Computed values

SnTh$_{3}$ [Pm$\bar{3}$m, #221] by PBE → density 11.22 g/cm³, energy above competing phases 26 meV/atom, cohesive energy 5.81 eV/atom, states at Fermi level 1.37 per eV per atom
PbRh$_{4}$As$_{3}$ [Imm2, #44] by r2SCAN → density 10.40 g/cm³, energy above competing phases 12 meV/atom, cohesive energy 4.61 eV/atom, states at Fermi level 0.38 per eV per atom
Fe$_{2}$W Laves phase by r2SCAN → density 12.68 g/cm³, energy above competing phases 133 meV/atom, cohesive energy 5.63 eV/atom, states at Fermi level 0.67 per eV per atom
Ir$_{6}$SrSb$_{4}$ [P$\bar{6}$m2, #187] by r2SCAN → density 13.99 g/cm³, energy above competing phases 198 meV/atom, cohesive energy 5.17 eV/atom, states at Fermi level 0.52 per eV per atom
TlCsBr$_{3}$ [Pm$\bar{3}$m, #221], [110] axis strained uniaxially by +1.5% by PBE → density 4.705 g/cm³, mean distance to the nearest neighbour 3.176 Å, shortest distance from Cs to its first shell of neighbours 4.124 Å, longest distance from Cs to its first shell of neighbours 4.216 Å, mean transverse strain -0.513 %
Au$_{2}$P$_{3}$ [C2/m, #12] by r2SCAN+rVV10 → density 8.54 g/cm³, energy above competing phases -56 meV/atom, cohesive energy 3.80 eV/atom, states at Fermi level 0.02 per eV per atom
AuCl [Cmme, #67] by r2SCAN+rVV10 → density 7.91 g/cm³, energy above competing phases 23 meV/atom, cohesive energy 2.86 eV/atom [expt.: AuCl (I41/amd): density = 7.8 g/cm³ (293 K, pycnometry), cohesive energy = 526 kJ/mol, or 2.73 eV per atom (heats of formation)]
NaPrTiO4 [Pmc21] by r2SCAN → density 5.15 g/cm³, energy above competing phases 134 meV/atom
HfMgSb [I4/mmm, #139] by r2SCAN → density 7.82 g/cm³, energy above competing phases 35 meV/atom, cohesive energy 4.02 eV/atom, states at Fermi level 0.42 per eV per atom
TaGdN$_{2}$ [P6$_{3}$/mmc, #194] by r2SCAN → density 12.33 g/cm³, energy above competing phases 32 meV/atom, cohesive energy 6.93 eV/atom, states at Fermi level 0.03 per eV per atom
tetragonal Tm$_5$CuHg$_2$ [I4/mcm] by r2SCAN → density 11.02 g/cm³, energy above competing phases 90 meV/atom, states at Fermi level 1.00 per eV per atom
ZnBi$_{2}$O$_{6}$ [P4$_{2}$/mnm, #136] by LDA → density 8.58 g/cm³, states at Fermi level 0.07 per eV per atom
SnMgNa$_{2}$S$_{4}$ [P2/m, #10] by r2SCAN → density 3.25 g/cm³, energy above competing phases 3 meV/atom, cohesive energy 3.56 eV/atom
TlPS$_{3}$ [Immm, #71] by r2SCAN+rVV10 → density 4.54 g/cm³, energy above competing phases -47 meV/atom, cohesive energy 3.44 eV/atom
Cu$_{3}$LaSi$_{2}$ [P6/mmm, #191] by PBE → density 6.55 g/cm³, energy above competing phases 202 meV/atom, cohesive energy 4.28 eV/atom, states at Fermi level 0.41 per eV per atom
CoLaGe$_{2}$ [Cmcm, #63] by r2SCAN → density 7.34 g/cm³, energy above competing phases -23 meV/atom, states at Fermi level 0.34 per eV per atom
anatase HfO$_{2}$ by PBE → density 8.13 g/cm³, cohesive energy 7.68 eV/atom [expt.: HfO2 (phase not stated): cohesive energy = 7.815 eV per atom (heats of formation); HfO2 (tetragonal, P42/nmc): density = 10.01 g/cm³ (high-temperature phase)]
triclinic Sm$_3$AuO$_6$ [P$\bar{1}$] by PBE → density 8.34 g/cm³, energy above competing phases -6 meV/atom
Cu2SnS3 [Cc] by r2SCAN → density 4.74 g/cm³, energy above competing phases 20 meV/atom, cohesive energy 3.72 eV/atom [expt.: density = 4.708 g/cm³ (monoclinic, X-ray density)]
PtS$_{2}$Br$_{6}$ [P$\bar{1}$, #2] by r2SCAN+rVV10 → density 4.87 g/cm³, energy above competing phases 13 meV/atom, cohesive energy 2.54 eV/atom
MnYbGe [Pnma, #62] by r2SCAN → density 8.31 g/cm³, energy above competing phases -50 meV/atom, cohesive energy 3.67 eV/atom, states at Fermi level 0.61 per eV per atom
rock-salt MgS [Fm-3m], +1% biaxial strain in the (001) plane by PBEsol → density 2.657 g/cm³, mean distance to the nearest neighbour 2.576 Å, shortest distance from Mg to its first shell of neighbours 2.576 Å, longest distance from Mg to its first shell of neighbours 2.615 Å, strain normal to the (001) plane -0.529 % [expt.: unstrained MgS (Fm-3m): density = 2.68 g/cm³ (pycnometry)]
PaCsO$_{3}$ [Pm$\bar{3}$m, #221] by r2SCAN → density 7.87 g/cm³, cohesive energy 6.41 eV/atom
Tl$_{3}$Sm [Pm$\bar{3}$m, #221] by r2SCAN → density 11.72 g/cm³, energy above competing phases -50 meV/atom, states at Fermi level 0.45 per eV per atom
beta-GaCo, spin-restricted by r2SCAN → density 9.29 g/cm³, cohesive energy 3.94 eV/atom, states at Fermi level 0.48 per eV per atom
Bi$_{2}$LuO$_{4}$Cl [P4/mmm, #123] by r2SCAN+rVV10 → density 8.92 g/cm³, energy above competing phases -66 meV/atom, cohesive energy 5.08 eV/atom
Ba2Rh3Pt [R-3m] by r2SCAN → density 10.54 g/cm³, cohesive energy 4.71 eV/atom, states at Fermi level 0.782 per eV per atom
ordered Ge$_{0.5}$Si$_{0.5}$O$_{2}$ [I$\bar{4}$, #82] by PBE → density 2.86 g/cm³, energy above competing phases 13 meV/atom, cohesive energy 5.64 eV/atom
AlNb$_{6}$Sb [Pm$\bar{3}$, #200] by r2SCAN → density 8.16 g/cm³, energy above competing phases 27 meV/atom, cohesive energy 5.88 eV/atom, states at Fermi level 1.13 per eV per atom
Pd$_{2}$Te$_{4}$Se$_{3}$ [R3, #146] by r2SCAN+rVV10 → density 7.48 g/cm³, energy above competing phases 38 meV/atom, cohesive energy 3.20 eV/atom, states at Fermi level 0.51 per eV per atom
NaFeAlH6 [F-43m] by r2SCAN → density 2.46 g/cm³, cohesive energy 2.59 eV/atom
AuLiS [Cmcm, #63] by r2SCAN+rVV10 → density 6.71 g/cm³, energy above competing phases 74 meV/atom, cohesive energy 3.56 eV/atom